Simulation summary

Calculations on Hg on Mg's site in MgHg3Se4 (P-43m) (in the growth that favours it most) with r²SCAN+rVV10 with HSE06 band edges yield a defect formation energy E^f for a mid-gap Fermi level of -0.07 eV.
Calculations on H at an interstitial site in O1-nickel dioxide (#164) (Δμ from equilibrium with the host's decomposition products) with r²SCAN+rVV10 with HSE06 band edges (remark: further charges may be stable) yield a defect formation energy E^f for a mid-gap Fermi level of -0.05 eV.
Calculations on a vacancy on the Se sublattice in Cu3Ga3Te4Se2 (#5) (at (0, 0.25, 0) on Wyckoff site 2a, growth optimized to form this defect) with r²SCAN+rVV10 with HSE06 band edges (remark: further charges may be stable) yield a defect formation energy E^f for a mid-gap Fermi level of 1.89 eV.
With r²SCAN with HSE06 band edges, we obtain for a S interstitial in TlTaS3 (#62) (growth conditions giving the lowest defect formation energy) (remark: further charges may be stable) a defect formation energy E^f for a mid-gap Fermi level of 0.74 eV.
With r²SCAN with HSE06 band edges, we obtain for Y-site Mg in YAB (YAB) (#155) (growth conditions giving the lowest defect formation energy) (remark: further charges may be stable) a defect formation energy E^f for a mid-gap Fermi level of -0.59 eV.
With r²SCAN with HSE06 band edges, we obtain for Zn on Sn's site in Cu2ZnSnS4 (I-4) (in the growth that favours it most) a defect formation energy E^f for a mid-gap Fermi level of 1.41 eV.
Calculations on O-site C in silver metasilicate (Ag2SiO3) (#19) (Wyckoff 4a, (x, y, z) = (0.2, 0.65, 0.71), μi fixed by the compound's decomposition products) with r²SCAN with HSE06 band edges yield a defect formation energy E^f for a mid-gap Fermi level of 9.46 eV.
Calculations on Te-site N in W3Te2Se4 (#187) (growth conditions giving the lowest defect formation energy) with r²SCAN+rVV10 with HSE06 band edges yield a defect formation energy E^f for a mid-gap Fermi level of 0.85 eV.
Calculations on a vacancy on the Ag sublattice in Ag6SiO4(SeO4) (#141) (8e site (0, 0.25, 0.11), in equilibrium with the decomposition products of the host) with r²SCAN with HSE06 band edges yield a defect formation energy E^f for a mid-gap Fermi level of 1.04 eV.